DFT results

## Ca5N5V (Pbcm), at T = 300 K
DFT-r2SCAN results
lattice component of thermal conductivity (κl): 4.3 W/mK
isotopically pure lattice thermal conductivity: 4.4 W/mK
lattice contribution to the thermal conductivity with 100 nm grains: 3.2 W/mK
thermal diffusivity of the lattice: 2.0 mm²/s
heat capacity at constant volume (Cv): 2.16 MJ/(m³ K)
heat-capacity-weighted relative anharmonic linewidth (% of phonon frequency): 2.1

## Ba2CuO6U (I4/m), at T = 300 K
DFT-r2SCAN results
a-axis lattice thermal conductivity: 2.3 W/mK
phonon thermal conductivity along b: 2.3 W/mK
lattice thermal conductivity along the c axis: 1.8 W/mK

## Ba3O9Te2 (R-3c), at T = 300 K
DFT-r2SCAN results
a-axis lattice thermal conductivity: 0.86 W/mK
phonon thermal conductivity along b: 0.86 W/mK
lattice thermal conductivity along the c axis: 1.3 W/mK

## Se5TeY4 (C2/m), at T = 600 K
r²SCAN+rVV10 results
a-axis lattice thermal conductivity: 1.3 W/mK
phonon thermal conductivity along b: 2.4 W/mK
lattice thermal conductivity along the c axis: 1.0 W/mK

## BLa3O9W (P63), at T = 300 K
DFT-r2SCAN results
lattice component of thermal conductivity (κl): 1.3 W/mK
isotopically pure lattice thermal conductivity: 1.3 W/mK
lattice contribution to the thermal conductivity with 100 nm grains: 1.1 W/mK
thermal diffusivity of the lattice: 0.56 mm²/s
heat capacity at constant volume (Cv): 2.27 MJ/(m³ K)
heat-capacity-weighted relative anharmonic linewidth (% of phonon frequency): 4.2

## AsCrO6V (P42nm), at T = 300 K
r²SCAN+U results
lattice component of thermal conductivity (κl): 26 W/mK
isotopically pure lattice thermal conductivity: 26 W/mK
lattice contribution to the thermal conductivity with 100 nm grains: 13 W/mK
thermal diffusivity of the lattice: 8.6 mm²/s
heat capacity at constant volume (Cv): 2.99 MJ/(m³ K)
heat-capacity-weighted relative anharmonic linewidth (% of phonon frequency): 0.93

## GeMnO6Pt (P-31c), at T = 300 K
r²SCAN+U results
a-axis lattice thermal conductivity: 16 W/mK
phonon thermal conductivity along b: 16 W/mK
lattice thermal conductivity along the c axis: 12 W/mK

## CrMgSe2 (P4/mmm), at T = 300 K
DFT-r2SCAN results
remark: metallic, and in good metals electrons carry most of the heat; the lattice part leaves out scattering by electrons, so may be too high
a-axis lattice thermal conductivity: 7.4 W/mK
phonon thermal conductivity along b: 7.4 W/mK
lattice thermal conductivity along the c axis: 6.6 W/mK

## CaO6PtSr2 (P21/c), at T = 600 K
DFT-r2SCAN results
a-axis lattice thermal conductivity: 1.3 W/mK
phonon thermal conductivity along b: 1.4 W/mK
lattice thermal conductivity along the c axis: 1.5 W/mK

## NiO6Sr3Zn (R-3c), at T = 600 K
r²SCAN+U results
a-axis lattice thermal conductivity: 2.2 W/mK
phonon thermal conductivity along b: 2.2 W/mK
lattice thermal conductivity along the c axis: 3.0 W/mK

## SnGeTe3 (P-31m), at 600 K
r²SCAN+rVV10 results
remark: metallic, and in good metals electrons carry most of the heat; the lattice part leaves out scattering by electrons, so may be too high
a-axis lattice thermal conductivity: 1.1 W/mK
phonon thermal conductivity along b: 1.1 W/mK
lattice thermal conductivity along the c axis: 0.49 W/mK

## CaCs4F12Ni3 (R-3m), at T = 300 K
r²SCAN+U results
a-axis lattice thermal conductivity: 1.6 W/mK
phonon thermal conductivity along b: 1.6 W/mK
lattice thermal conductivity along the c axis: 2.3 W/mK

## BN3Sr3 (P4/mmm), at T = 600 K
DFT-r2SCAN results
lattice component of thermal conductivity (κl): 2.2 W/mK
isotopically pure lattice thermal conductivity: 2.2 W/mK
lattice contribution to the thermal conductivity with 100 nm grains: 2.0 W/mK
thermal diffusivity of the lattice: 1.0 mm²/s
heat capacity at constant volume (Cv): 2.16 MJ/(m³ K)
heat-capacity-weighted relative anharmonic linewidth (% of phonon frequency): 6.7

## monoclinic ZrO2 (P21/c), at 600 K
DFT-r2SCAN results
a-axis lattice thermal conductivity: 5.0 W/mK
phonon thermal conductivity along b: 5.9 W/mK
lattice thermal conductivity along the c axis: 4.6 W/mK

## enstatite (MgO3Si), at T = 600 K
DFT-r2SCAN results
lattice component of thermal conductivity (κl): 3.7 W/mK
isotopically pure lattice thermal conductivity: 3.8 W/mK
lattice contribution to the thermal conductivity with 100 nm grains: 3.4 W/mK
thermal diffusivity of the lattice: 1.1 mm²/s
heat capacity at constant volume (Cv): 3.46 MJ/(m³ K)
heat-capacity-weighted relative anharmonic linewidth (% of phonon frequency): 2.5

## La2Se4Zn (Fd-3m), at T = 300 K
r²SCAN+rVV10 results
lattice component of thermal conductivity (κl): 1.6 W/mK
isotopically pure lattice thermal conductivity: 1.7 W/mK
lattice contribution to the thermal conductivity with 100 nm grains: 1.2 W/mK
thermal diffusivity of the lattice: 1.2 mm²/s
heat capacity at constant volume (Cv): 1.34 MJ/(m³ K)
heat-capacity-weighted relative anharmonic linewidth (% of phonon frequency): 2.9

## O6SY2 (C2/c), at T = 300 K
DFT-r2SCAN results
a-axis lattice thermal conductivity: 3.0 W/mK
phonon thermal conductivity along b: 5.6 W/mK
lattice thermal conductivity along the c axis: 4.8 W/mK

## huntite-type B4Cr3GdO12, at T = 300 K
r²SCAN+U results
lattice component of thermal conductivity (κl): 7.8 W/mK
isotopically pure lattice thermal conductivity: 7.9 W/mK
lattice contribution to the thermal conductivity with 100 nm grains: 5.7 W/mK
thermal diffusivity of the lattice: 3.0 mm²/s
heat capacity at constant volume (Cv): 2.60 MJ/(m³ K)
heat-capacity-weighted relative anharmonic linewidth (% of phonon frequency): 1.1

## NdO4V (I41/amd), at T = 600 K
DFT-r2SCAN results
lattice component of thermal conductivity (κl): 4.5 W/mK
isotopically pure lattice thermal conductivity: 4.5 W/mK
lattice contribution to the thermal conductivity with 100 nm grains: 3.6 W/mK
thermal diffusivity of the lattice: 1.7 mm²/s
heat capacity at constant volume (Cv): 2.60 MJ/(m³ K)
heat-capacity-weighted relative anharmonic linewidth (% of phonon frequency): 4.2

## O7Si2SrTi (Cmcm), at T = 600 K
DFT-r2SCAN results
lattice component of thermal conductivity (κl): 2.5 W/mK
isotopically pure lattice thermal conductivity: 2.5 W/mK
lattice contribution to the thermal conductivity with 100 nm grains: 2.4 W/mK
thermal diffusivity of the lattice: 0.87 mm²/s
heat capacity at constant volume (Cv): 2.91 MJ/(m³ K)
heat-capacity-weighted relative anharmonic linewidth (% of phonon frequency): 5.8

## H-type La2O7Si2, at T = 600 K
DFT-r2SCAN results
a-axis lattice thermal conductivity: 1.6 W/mK
phonon thermal conductivity along b: 1.4 W/mK
lattice thermal conductivity along the c axis: 1.5 W/mK

## K3NaO6Th2 (C2/c), at T = 300 K
DFT-r2SCAN results
lattice component of thermal conductivity (κl): 1.7 W/mK
isotopically pure lattice thermal conductivity: 1.7 W/mK
lattice contribution to the thermal conductivity with 100 nm grains: 1.4 W/mK
thermal diffusivity of the lattice: 0.84 mm²/s
heat capacity at constant volume (Cv): 2.06 MJ/(m³ K)
heat-capacity-weighted relative anharmonic linewidth (% of phonon frequency): 3.9

## Mo2O3 (R-3c), at T = 300 K
r²SCAN+U results
lattice component of thermal conductivity (κl): 29 W/mK
isotopically pure lattice thermal conductivity: 30 W/mK
lattice contribution to the thermal conductivity with 100 nm grains: 14 W/mK
thermal diffusivity of the lattice: 11 mm²/s
heat capacity at constant volume (Cv): 2.64 MJ/(m³ K)
heat-capacity-weighted relative anharmonic linewidth (% of phonon frequency): 0.82

## As3Cd2I (C2/c), at T = 300 K
r²SCAN+rVV10 results
a-axis lattice thermal conductivity: 1.7 W/mK
phonon thermal conductivity along b: 1.6 W/mK
lattice thermal conductivity along the c axis: 1.6 W/mK